Simulation summary

crystal	theory	remark	result
cubic MgTe2(110)/tetragonal Ga2AsP(100) [zincblende (110)]	r2SCAN+rVV10	-	work of separation 0.59 J m⁻²; minimum interfacial distance 2.69 Å; interface dipole potential step ΔV -0.38 eV
hexagonal AuSn(0001)/cubic Mg2Ge(111)	r2SCAN+rVV10	this method failed a lab check: work of separation	work of separation 1.49 J m⁻²
hexagonal Zr(10-10)/orthorhombic Si2N2O(110)	r2SCAN+rVV10	this method failed a lab check: work of separation	work of separation 3.14 J m⁻²
I41/amd Mo2N(100) on Fd-3m YNi2(111)	r2SCAN+rVV10	-	work of separation 3.03 J m⁻²; minimum interfacial distance 1.87 Å; contact potential difference 0.63 eV
tetragonal Ba2Nb5O9(001)/fcc Cu(111), fit 4	r2SCAN+rVV10	-	work of separation 1.44 J m⁻²; minimum interfacial distance 3.18 Å; contact potential difference -2.67 eV
tetragonal TiAlN2(001) [rock salt (100)]/InSe(0001) [P-6m2]	r2SCAN+rVV10	this method failed a lab check: work of separation	work of separation 0.944 J m⁻²
P63/mmc YSF(0001) on I4/mmm KAgO(110)	r2SCAN+rVV10	-	work of separation 0.968 J m⁻²; minimum interfacial distance 2.15 Å; interface dipole potential step ΔV 3.25 eV
cubic GeTe(111)/rhombohedral Sb2Te2Se(0001)	r2SCAN+rVV10	-	work of separation 0.461 J m⁻²; minimum interfacial distance 3.19 Å; interface dipole potential step ΔV 0.242 eV